Simulation summary

1. AlTe in P63/mmc: r2SCAN+rVV10 mean electron effective mass 0.44 m_e
2. SnRh7 in Fm-3m: PBEsol phonon-limited resistivity at 300 K 9.0 μΩ cm
3. Mo3TiN4 in P63/mmc: SevenNet-l3i5 (machine-learned potential) elastic constant C44 117.7 GPa, Poisson's ratio (Hill average) 0.336
4. Bi4PtNi3La4 in P-43m: PBEsol shear modulus (Hill average) 40.16 GPa, Young's modulus (Hill average) 103.6 GPa, highest zone-centre vibration of the computed cell 160.3 cm⁻¹, energy of mixing from LaNiBi and LaPtBi in the F-43m structure 8.678 meV/atom, Poisson's ratio (Hill average) 0.290, longitudinal speed of sound in a polycrystal 3.731 km/s
5. PdY2Ge3 in Pmm2: r2SCAN mean Bader charge (Y) 1.73 e, mean Bader charge (Pd) -1.09 e, mean Bader charge (Ge) -0.79 e
6. Sn5Ru2Sc4 in P2/m: r2SCAN bulk modulus 82 GPa
7. NaYSSe in Cmm2, same cell size and shape as YAgSSe: DD-r2SCANH calculated band gap 3.44 eV
8. Fe2MgCsCl8 in P-1: HSE06 sizes of the largest moments within atomic spheres (Fe) 3.92 μB, sizes of the largest moments within atomic spheres (Cl) 0.18 μB